DFT results

We ran DFT (LDA) on titanium orthosilicate (TiSiO₄) in Cmmm and found that its lowest optical phonon at the zone centre (negative if imaginary) is 124.7 cm⁻¹, its mean linear thermal expansion coefficient at 300 K is 4.605 10⁻⁶/K, its mean Grüneisen parameter at 300 K is 1.225, its heat capacity at constant pressure at 300 K is 99.24 J/(mol K) and its entropy at 298.15 K is 72.84 J/(mol K).
We ran DFT (r2SCAN) on β-Zr₂N₂S and found that its vibrational entropy (50 K) is 3.5 J/(mol K), its vibrational entropy (100 K) is 19.5 J/(mol K), its vibrational entropy (200 K) is 59.5 J/(mol K), its vibrational entropy (298 K) is 94.5 J/(mol K), its vibrational entropy (600 K) is 170.0 J/(mol K) and its vibrational entropy (1000 K) is 230.5 J/(mol K).
We ran PBEsol+DMFT on HfV2S4Se2 in P-3m1 (on the lattice of TiV2S4Se2) and found that its electronic heat capacity coefficient γ is 33.327 mJ/(mol K²).
We ran r2SCAN+rVV10 on amorphous Ga17Te50S33 (remark: a learned potential made the glass; the alloy has partly unmixed) and found that its vibrational entropy at 300 K is 4.93 k_B per atom and its zero-point energy is 28.4 meV/atom.
When zinc diphosphide (ZnP₂) in Pna2₁ is calculated with DFT (r2SCAN), the isochoric heat capacity (50 K) is 12.6 J/(mol K), the isochoric heat capacity (100 K) is 31.2 J/(mol K), the isochoric heat capacity (200 K) is 54.3 J/(mol K), the isochoric heat capacity (298 K) is 63.9 J/(mol K), the isochoric heat capacity (600 K) is 71.7 J/(mol K) and the isochoric heat capacity (1000 K) is 73.8 J/(mol K). Experimentally, ZnP2 (phase not stated) has a heat capacity of 73.2 J/(mol K) (298 K).
When Li₃Pb₂NpSe₆ in C2/m is calculated with r2SCAN+rVV10, the energy above hull is 48 meV/atom, the cohesive energy is 3.81 eV/atom, the states at Fermi level is 0.30 per eV per atom, the unenhanced Sommerfeld coefficient is 8.6 mJ/(mol K²), the density is 6.65 g/cm³ and the formation energy with spin-orbit coupling is -1.088 eV/atom.
When CaNiIn2 in Cmcm (element: In) is calculated with r2SCAN, harmonic, the ratio of the lowest phonon gap's upper edge to its lower (1 if there is no gap) by r2SCAN is 1, the zero-point energy by r2SCAN is 24.2 meV per atom, the vibrational entropy at 298 K by r2SCAN is 154.8 J/(mol K), the mean frequency of In's vibrations by r2SCAN is 107 cm⁻¹, the mean force constant of In by r2SCAN is 89 N/m and the root-mean-square displacement of In along one axis at 0 K by r2SCAN is 0.0398 Å.
We ran PBEsol+DMFT on a (110)-oriented surface of NbRh₂Al₃ in P4/mmm (6.2 Å slab) and found that its electronic heat capacity coefficient γ is 14.088 mJ/(mol K²).
When EuNi₂As₂ in I4/mmm is calculated with DFT (r2SCAN), the vibrational entropy (50 K) is 24.0 J/(mol K), the vibrational entropy (100 K) is 69.5 J/(mol K), the vibrational entropy (200 K) is 140.0 J/(mol K), the vibrational entropy (298 K) is 186.0 J/(mol K), the vibrational entropy (600 K) is 271.0 J/(mol K) and the vibrational entropy (1000 K) is 334.5 J/(mol K).
When amorphous Zn42Ga30Sn28 oxide is calculated with r2SCAN+rVV10 (remark: a learned potential made the glass), the vibrational entropy at 300 K is 2.53 k_B per atom and the zero-point energy is 65.5 meV/atom.
We ran r2SCAN+rVV10 on NbRuTe in R-3m and found that its energy above hull is 84 meV/atom, its cohesive energy is 5.65 eV/atom, its states at Fermi level is 0.62 per eV per atom, its unenhanced Sommerfeld coefficient is 4.38 mJ/(mol K²), its density is 7.77 g/cm³ and its formation energy with spin-orbit coupling is -0.324 eV/atom.
When AgMnIn2Te4 in Fmm2 is calculated with r2SCAN+rVV10, the energy above hull is 91 meV/atom, the cohesive energy is 3.07 eV/atom, the states at Fermi level is 0.24 per eV per atom, the unenhanced Sommerfeld coefficient is 4.48 mJ/(mol K²), the density is 5.59 g/cm³ and the formation energy with spin-orbit coupling is -0.316 eV/atom.